DFT results

Calculations on Li₃H₃I₂ClBr₃ (Cm, #8) (+1% (001) biaxial strain, out-of-plane dimension fixed) with HSE06 yield a calculated VBM–CBM gap of 5.16 eV.
With HSE06, we obtain for C₉H₆F₃NOS (P2₁, #4) a calculated VBM–CBM gap of 4.34 eV.
Calculations on Hf₃SrBaSe₈ (Cm, #8) (in the unit cell of BaSrHf₃S₈) with HSE06 yield a calculated VBM–CBM gap of 1.71 eV.
Calculations on SnRh₂Tl₂S₆ (P3̄1m, #162) with HSE06 yield a calculated VBM–CBM gap of 1.06 eV.
With HSE06, we obtain for SnSbF5 (Cc) a calculated VBM–CBM gap of 4.74 eV.
With MS0, we obtain for GaZnRu₄Sc₂ (P4/mmm, #123) a calculated VBM–CBM gap of 0.00 eV.
Calculations on IrAsO₂F₆ (Cmmm, #65) with HSE06+D3 yield a calculated VBM–CBM gap of 2.17 eV.
Calculations on InAg₂Mg₈(010) (Imm2, #44) (d_slab = 7.1 Å) with HSE06 yield a calculated VBM–CBM gap of 0.00 eV.
Calculations on VCaSrF₆ (P3̄1c, #163) with r2SCAN+U yield a calculated VBM–CBM gap of 2.43 eV.
With DD-r2SCANH, we obtain for Mg2GeO4 (Fd-3m) (+3.6% uniaxial strain along [001]) a calculated VBM–CBM gap of 6.65 eV. Experimentally, Mg2GeO4 (spinel, Fd-3m) has an optical gap of 5.1 eV (film, spectroscopic ellipsometry).
With r2SCAN, we obtain for GaIrMnV (I4̄m2, #119) a calculated VBM–CBM gap of 0.00 eV.
With LDA, we obtain for Pt₃Mg₂As (R3̄m, #166) a calculated VBM–CBM gap of 0.00 eV.